[PET-MAD-S 1.6 (machine-learned potential)] CuGa2Sc (Cmcm): lowest Γ-point phonon frequency excluding acoustic modes (imaginary reported as negative) = 94.89 cm^-1
[r2SCAN] Au3BZr5 (P63/mcm): L* (CIELAB colour) = 80, colour parameter a* = 4, b* = 8, CIELAB chroma C* = 9
[r2SCAN] BaO4Tm2 (Pnma) (remark: without LO-TO splitting): highest phonon wavenumber at q = 0 (without LO–TO splitting) = 586 cm^-1
[r2SCAN] Cm6ZrO12 (R-3): computed energy band gap = 0.0 eV
[r2SCAN] Y2IrAuAl4 (Amm2): ρλ product along the least favorable axis = 43.5 ×10⁻¹⁶ Ω m²
[r2SCAN] ordered Cd0.5Mg0.5S0.5Se0.5 (R3m), -1.5% isotropic strain within the (0001) plane: V/N = 25 Å3/atom
[r2SCAN+D4] Sb3AsTe6 (R3m): G = 19 GPa, elastic modulus = 48 GPa
[r2SCAN with HSE06 band edges] CuLaSTe (P21/c), lanthanum-on-copper antisite defect, at the allowed chemical potentials that minimize its formation energy (remark: further charges may be stable): formation energy (EF = Eg/2) = 3.17 eV
[r2SCAN] Ga2Gd3Ir6Y (R3m): V/N = 18 Å3/atom
[r2SCAN] Cd4Hg2S4TeSe (P1), +4.5% biaxial strain in the (001) plane: maximum first-shell bond length around cadmium = 2.854 angstrom, ε⊥ (normal to the (001) plane) = -3.974 %
[r2SCAN] AgBaMgPd (R3m): formation energy per atom = -0.4 eV/atom
[r2SCAN] InO4P (I41/amd), absolute temperature 300 K: upper cut-off frequency enclosing 50% of the integrated spectral thermal conductivity κ(ω) for 100 nm grains = 106 cm^-1, upper cut-off frequency enclosing 90% of the integrated spectral thermal conductivity κ(ω) for 100 nm grains = 273 cm^-1
[r2SCAN] B6CdHfO18Sr6 (R-3): G = 42.3 GPa, elastic modulus = 108 GPa, Poisson's ratio σ = 0.27, crystal density = 4.83 g/cm³, hydrostatic bulk modulus = 77.1 GPa, elastic anisotropy index Aᵁ = 0.43
[r2SCAN+rVV10 shifted to the HSE06 gap] SrAg2GeSe4 (I222): computed optical absorption onset relative to Eg = 1.22 eV, photon energy hν at the 10 per micron onset of direct absorption = 2.79 eV, linear absorption coefficient (direct transitions, 589 nm) = 1.4 per μm, limiting efficiency of a 0.5-micrometre-thick solar cell based on the direct absorption spectrum = 10.2 %
[HSE06 + SOC] ordered CuGa0.5Al0.5Se2 (I-4), conduction electrons: maximum PF/τ at 600 K with a Seebeck coefficient of at least 100 μV/K in magnitude = 4.1 ×10¹⁰ W/(m K² s), maximum PF/τ at 900 K with a Seebeck coefficient of at least 100 μV/K in magnitude = 8.1 ×10¹⁰ W/(m K² s)
[a learned potential] amorphous Ge13As7Se51.2Te28.8: density (d) = 4.605 g/cm³, total atom concentration = 30.187 atoms/nm³, mean coordination number ⟨r⟩ = 2.368
[r2SCAN] InPdSr3 (C2/m): formation energy per atom = -0.5 eV/atom
[r2SCAN+D3(BJ)] Mo3SnS7Te (P3m1), +1% uniaxial strain along [1-100]: ⟨ε⊥⟩ = -0.200 %
[r2SCAN] CuAu-type IrNb, nickel substitutional on niobium, 1 of 16 replaced: DOS within ~0.4 eV of EF = 0.717 states/eV per atom
[r2SCAN+U] Cr4La3O12Sr (Cm): mean atoms-in-molecules (AIM) basin volume for Sr = 15.2 Å^3, mean atoms-in-molecules (AIM) basin volume for La = 17.1 Å^3, mean atoms-in-molecules (AIM) basin volume for Cr = 7.1 Å^3, mean atoms-in-molecules (AIM) basin volume for O = 11.4 Å^3
[r2SCAN] wurtzite-derived N4WZn3: compressive thermal stress along a per unit temperature rise in a fixed cell at 300 K = 2.6 MPa/K, compressive thermal stress along b per unit temperature rise in a fixed cell at 300 K = 2.6 MPa/K, compressive thermal stress along c per unit temperature rise in a fixed cell at 300 K = 2.4 MPa/K
[PBEsol] LaLuS2 (R-3m): Debye temperature (elastic) = 315.7 K
[r2SCAN] RuSc2Sn (P4/mmm): g(EF) = 0.28 per eV per atom
[r2SCAN] AlCsMo2O8 (P-3m1): computed energy band gap = 4.4 eV